* monoclinic hafnium oxide (space group P2$_{1}$/c, no. 14), Si substitutional on Hf complexed with a Mg substitutional on Hf (SiHf–MgHf): hybrid DFT (HSE06) (remark: the host may rearrange around Mg_Hf–Si_Hf(0)) transition level above valence band (0/-2) 1.63 eV, transition level below conduction band (0/-2) 4.06 eV
* magnesium pyrosulfate (space group P-1, no. 2): DFT (r2SCAN) strongest infrared line 1280 cm-1, strongest infrared line's intensity 1062 km/mol, total infrared intensity 5623 km/mol, highest polar longitudinal frequency 1382 cm-1
* Au$_{2}$Ga$_{2}$HfSc (space group P-6m2, no. 187): DFT (r2SCAN) mean interband ε2 from 800 to 2500 nm 25
* Li$_{2}$SO$_{4}$·H$_{2}$O (space group P2$_{1}$, no. 4): DFT (r2SCAN) (remark: signs depend on the cell's orientation) piezoelectric stress coefficient (e14) -0.06 C/m², piezoelectric stress coefficient (e16) 0.02 C/m², piezoelectric stress coefficient (e21) -0.26 C/m², piezoelectric stress coefficient (e22) -0.81 C/m², piezoelectric stress coefficient (e23) -0.19 C/m², piezoelectric stress coefficient (e25) 0.00 C/m²